Simulation summary

According to r2SCAN, Ba2Au3Al (space group Pmm2) has a volume of the unit cell of 170.8 Å³ and a number of atoms in the cell of 6.
According to r2SCAN, CuAl5O8 (space group F-43m) has a unit-cell volume of 515.8 Å³ and a number of atoms in the cell of 56.
According to r2SCAN, CdSn (space group Pm-3m) has a unit cell volume of 50.48 Å³ and a number of formula units Z of 1.
According to r2SCAN, indium nitride has a cell volume of 62.56 Å³ and a number of formula units Z of 2.
At the r2SCAN level, Nb7Ti (space group I4/mmm) shows a conventional cell volume of 286.3 Å³ and a number of atoms in the cell of 16.
At the HSE06 level, Sr2Cu3Ge (space group R-3m) shows a cell volume V (hexagonal axes, 18 atoms) of 371.4 Å³.
According to RPBE, BaNi2As2 (space group C2/m) has a cell volume of 212.4 Å³ and a number of atoms in the cell of 10.
According to r2SCAN, Tl2HgSnTe4 (space group I-42m) has a unit cell volume of 543.0 Å³ and a number of atoms in the cell of 16.
At the r2SCAN level, Co3Ni3C (space group P-3m1) shows a unit cell volume (28 atoms) of 297.1 Å³.
According to r2SCAN, MnPt3Ga (space group C2/c) has a conventional cell volume of 297.4 Å³ and a number of formula units Z of 4.
According to r2SCAN+rVV10, cesium bismuthide (space group Fm-3m) has a unit cell volume of 783.2 Å³, a number of atoms in the cell of 16 and a volume per atom of 48.95 Å³.
According to r2SCAN, Li4Mn2(CN2)N2 (space group I4/mmm) has a volume of the conventional unit cell (Z = 2) of 234.3 Å³ and a volume per atom of 10.65 Å³.
According to HSE06, SrPbBr2F2 (space group P4mm) has a unit cell volume (Z = 1) of 135.5 Å³ and a volume per atom of 22.58 Å³.
At the optB86b-vdW level, TlCl (space group Cmcm) shows a volume of the unit cell (Z = 4) of 240.1 Å³.
According to r2SCAN, VWO4 (space group Pbcn) has a unit cell volume of 252.0 Å³ and a number of atoms in the cell of 24.
According to PBE, β-SrSi2 (space group I41/amd) has a unit-cell volume of 275.6 Å³, a number of formula units Z of 4 and a volume per atom of 22.97 Å³.
At the SevenNet-l3i5 (machine-learned potential) level, PbSnSTe (space group C2/m) shows a volume of the unit cell (Z = 4) of 473.8 Å³ and a volume per atom of 29.62 Å³.
According to PET-OMat-S (machine-learned potential), ditantalum boride (space group Pbcn) has a volume of the conventional unit cell (12 atoms) of 178.8 Å³.
At the GFN1-xTB (tight binding) level, Mo2S3Se (space group P-6m2) (remark: doubtful: it relaxed to a cell whose proportions differ from the given one's by over 8%) shows a volume of the unit cell of 221.6 Å³, a number of formula units Z of 2 and a volume per atom of 18.46 Å³.
At the PBEsol level, W2TiMoSi4 (space group Pm) shows a unit cell volume of 112.4 Å³, a number of atoms in the cell of 8 and a volume per atom of 14.05 Å³.
At the r2SCANh level, Zn4Ga4Ti4Sn5SiO30 (space group Amm2) shows a cell volume V (96 atoms) of 1137 Å³.
At the PET-MAD-S 1.6 (machine-learned potential) level, Sr2TlGa3P4 (space group Cm) shows a volume of the conventional unit cell (20 atoms) of 474.6 Å³.
At the r2SCAN level, Ca2Rh5B4 (space group Fmmm) shows a unit cell volume of 598.8 Å³ and a number of atoms in the cell of 44.
According to r2SCAN, titanium nitride has a cell volume V of 75.82 Å³ and a number of formula units Z of 4.
At the HSE06 level, Zr6Ga2P (space group P-62m) shows a unit cell volume (Z = 1) of 179.1 Å³.
At the EAM (force field) level, Pt2Co3 (space group P-3m1) shows a unit-cell volume of 68.19 Å³, a number of atoms in the cell of 5 and a volume per atom of 13.64 Å³.
At the r2SCAN level, Cu2Ni5O8 (space group Immm) shows a volume of the unit cell of 283.8 Å³ and a number of formula units Z of 2.
At the PET-OMAD-S (machine-learned potential) level, LiYTe2 (space group R-3m) shows a conventional cell volume (hexagonal axes) of 330.1 Å³ and a number of atoms in the cell of 12.
At the PBE level, InGaP2 (space group R-3m) shows a unit cell volume (hexagonal axes, 12 atoms) of 230.2 Å³ and a volume per atom of 19.18 Å³.
At the r2SCAN level, Mg3HgZnTe5 (space group R3m) shows a unit cell volume (hexagonal axes, 30 atoms) of 991.3 Å³.
According to PET-MAD-S 1.6+D3(BJ) (machine-learned potential), Sb2Se2Te (space group R3m) has a cell volume (hexagonal axes) of 433.4 Å³ and a number of formula units Z of 3.
According to HSE06, RbGaPo2 (space group C2/c) has a volume of the unit cell (Z = 4) of 679.2 Å³ and a volume per atom of 42.45 Å³.